DFT results

HfPt2S2Se4 (#156) / rVV10 / unit cell volume (Z = 1): 202.7 Å³ / volume per atom: 22.52 Å³
TaZnGaSi (#119) / PBEsol / unit cell volume: 117.5 Å³ / number of atoms in the cell: 8
CoAl2Cu (#123) / PET-OMat-S (machine-learned potential) / unit cell volume: 49.76 Å³ / number of atoms in the cell: 4
Cs2AgNbS4 (Fddd) / r2SCAN / unit cell volume (Z = 8): 2125 Å³ / volume per atom: 33.21 Å³
In4NPAs2 (#82) / MACE-MPA-0+D3(BJ) (machine-learned potential) / unit cell volume: 380.0 Å³ / number of atoms in the cell: 16
ScTe (scandium monotelluride) (#225) / PBE / unit cell volume: 205.0 Å³ / number of formula units Z: 4 / volume per atom: 25.63 Å³
orthorhombic PtSi (Pnma) / MACE-MPA-0 (machine-learned potential) / unit cell volume: 121.4 Å³ / number of formula units Z: 4
Mg5MnAg6 (#71) / r2SCAN / unit cell volume (24 atoms): 427.0 Å³ / volume per atom: 17.79 Å³
KNa2TlBrCl3 (Pm) / PBEsol / unit cell volume: 219.1 Å³ / number of formula units Z: 1 / volume per atom: 27.39 Å³
ordered InTe0.5Se2.5 (#1) / r²SCAN+rVV10 / unit cell volume: 1371 Å³ / number of atoms in the cell: 48 / volume per atom: 28.56 Å³
Be2(BO3)F (#167) / r2SCAN / unit cell volume (hexagonal axes): 425.5 Å³ / number of formula units Z: 6
AgAlPbS4 (C2) / HSE06 / unit cell volume: 1044 Å³ / number of atoms in the cell: 42
MgRh4Al3 (P4/mmm) / PET-MAD-S 1.6 (machine-learned potential) / unit cell volume (Z = 1): 107.9 Å³
Al3N2P (#38) / PBE+D3(BJ) / unit cell volume: 409.8 Å³ / number of formula units Z: 4
SrIn2 (#74) / LDA / unit cell volume (Z = 4): 333.0 Å³
FeRhNi2 (#156) / PBE / unit cell volume: 48.76 Å³ / number of atoms in the cell: 4
NiMn (#123) / PBEsol / unit cell volume: 21.90 Å³ / number of atoms in the cell: 2
Pd3AuTe6 (#146) / r²SCAN+rVV10 / unit cell volume (hexagonal axes, 30 atoms): 758.1 Å³ / volume per atom: 25.27 Å³
WMo2Pt (P4/mmm) / r2SCAN / unit cell volume (Z = 1): 61.79 Å³ / volume per atom: 15.45 Å³
SrCaHf2O6 (Imm2) / HSE03+SOC / unit cell volume: 265.7 Å³ / number of formula units Z: 2
CuVP2S6 (P1) / r²SCAN+rVV10 / unit cell volume: 199.2 Å³ / number of atoms in the cell: 10
Ag2CuSbS4 (I-4) / HSE06 / unit cell volume (16 atoms): 364.6 Å³
ordered Mg0.4Cd0.6Te (#5) / PET-OMAD-S (machine-learned potential) / unit cell volume: 677.4 Å³ / number of atoms in the cell: 20 / volume per atom: 33.87 Å³
SrO (P63/mmc) / r2SCAN / unit cell volume: 136.6 Å³ / number of formula units Z: 4
Ba2GeSi (Amm2) / r²SCAN+rVV10 / unit cell volume: 253.8 Å³ / number of formula units Z: 2
NpFe2Ge2 (#139) / SevenNet-l3i5 (machine-learned potential) / unit cell volume (10 atoms): 154.9 Å³
π-SnSe (P213) / r²SCAN+rVV10 / unit cell volume (64 atoms): 1773 Å³
Ni2C (#140) / PBEsol / unit cell volume: 101.4 Å³ / number of atoms in the cell: 12
ZrP2O7 (zirconium pyrophosphate) (#58) / HSE06 / unit cell volume: 311.9 Å³ / number of atoms in the cell: 20
InP (indium phosphide) (#136) / PET-OMat-S (machine-learned potential) / unit cell volume: 223.0 Å³ / number of atoms in the cell: 8
Sr3N2 (strontium nitride) (#164) / PBEsol / unit cell volume: 121.6 Å³ / number of atoms in the cell: 5
SrCaSi (#129) / r2SCAN / unit cell volume: 201.7 Å³ / number of formula units Z: 2